r²SCAN gives MgGeP (space group R-3m) a cell volume V (hexagonal axes) of 405.5 Å³, a number of atoms in the cell of 18 and a volume per atom of 22.53 Å³.
r²SCAN+rVV10 predicts that Cd2RaP2 (space group P-3m1) has a cell volume V of 131.9 Å³, a number of atoms in the cell of 5 and a volume per atom of 26.39 Å³.
r²SCAN+rVV10 gives KPO3 (space group Pbcm) a cell volume V (20 atoms) of 270.4 Å³.
r²SCANh predicts that IrMn11Se12 (space group C2/m) has a cell volume V of 951.8 Å³ and a number of atoms in the cell of 48.